Holes in CuGaOS (P21/c) was studied in r2SCAN+SOC (remark: The undoped crystal's own electrons and holes change the coefficient by 10 μV/K or more up to 10¹⁹ per cm³ at 600 K and up to 10²⁰ at 900 K, and the second set's often at heavier doping and lower temperature too. Those values, of which some even have their sign reversed, hang on the gap, and on giving electrons and holes the same relaxation time. r2SCAN usually makes a gap too narrow. HSE06 gives these bands a gap of 1.33 eV), where its Seebeck coefficient S at T = 900 K and doping concentration 1e+18 cm⁻³ equals -168 uV/K, its Seebeck coefficient S at T = 900 K and doping concentration 1e+19 cm⁻³ equals -55 uV/K, its Seebeck coefficient S at T = 900 K and doping concentration 1e+20 cm⁻³ equals 360 uV/K and its Seebeck coefficient S at T = 900 K and doping concentration 1e+21 cm⁻³ equals 200 uV/K.
FeNi2Zn (Pmmm) was studied in r²SCAN, where its Fe 3d PDOS per atom integrated over occupied states equals 6.6, its occupied Fe 3d band centre relative to EF equals -3.39 eV, its Ni 3d PDOS per atom integrated over occupied states equals 8.9, its occupied Ni 3d band centre relative to EF equals -2.26 eV, its Zn 3d PDOS per atom integrated over occupied states equals 10 and its occupied Zn 3d band centre relative to EF equals -7.60 eV.
Fe3(SO4)4·2H2O (P21/c) was studied in HSE06, where its magnitude of the largest Fe magnetic moment within atomic spheres equals 4.09 Bohr magnetons.
Sr2Rh3Ge (R-3m) was studied in r²SCAN, where its average QTAIM atomic volume of Sr equals 16.6 Å^3, its average QTAIM atomic volume of Rh equals 20.9 Å^3 and its average QTAIM atomic volume of Ge equals 17.9 Å^3.
Within r²SCAN, hexagonal InGaO3 (P63/mmc) is found to have a Frohlich constant for electrons of 1.05, an electron-polaron binding energy Eb of 75 meV, a polaron mass for electrons of 0.27 m_0, a Fröhlich coupling constant α for holes of 3.40, a hole polaron stabilization energy of 254 meV and an average longitudinal optical (LO) phonon energy of 70 meV.
As on Al's site in amorphous HfAl2O5 (mean over sites) was studied in HSE06 (remark: this method missed its lab check; a learned potential made the glass; only 3 of 6 sites gave a value), where its E_vert(0→-1) referenced to the valence band maximum equals 6.08 eV and its vertical charge transition level below the CBM, charge 0 to -1 equals -0.21 eV.
Within HSE06, Rb2IrO2F4 (C2/m) is found to have a calculated VBM–CBM gap of 1.8 eV.
Within r²SCAN, monoclinic Sn3RuY3 (C2/m) is found to have a calculated VBM–CBM gap of 0.0 eV.